Simulation summary

r2SCAN predicts that NiPdZn5 in P4/mmm has a unit cell volume (Z = 1) of 99.45 Å³.
Stillinger-Weber (force field) predicts that Cd2Hg2SeS2Te in Pm, #6 has a unit cell volume of 221.4 Å³, a number of formula units Z of 1 and a volume per atom of 27.67 Å³.
PET-OMat-S (machine-learned potential) predicts that intermetallic NiCu8 in I4/mmm, #139 has a unit cell volume of 209.6 Å³, a number of formula units Z of 2 and a volume per atom of 11.64 Å³.
PET-OMat-S (machine-learned potential) predicts that Mn2HgS2Te in I-4m2, #119 (remark: not the ground state) has a unit cell volume (Z = 2) of 320.3 Å³.
SevenNet-0 (machine-learned potential) predicts that Mg3Zn2O5 (magnesium zinc oxide) in C2/m, #12 has a unit cell volume (20 atoms) of 197.1 Å³.
r2SCAN+U predicts that FeTe6O13 in R-3, #148 has a unit cell volume (hexagonal axes, Z = 6) of 1746 Å³ and a volume per atom of 14.55 Å³.
r2SCAN gives ScNiAs in F-43m a unit cell volume (12 atoms) of 195.0 Å³.
r2SCAN+D3 gives NOCl2 in P-1 a unit cell volume of 176.9 Å³, a number of formula units Z of 2 and a volume per atom of 22.11 Å³.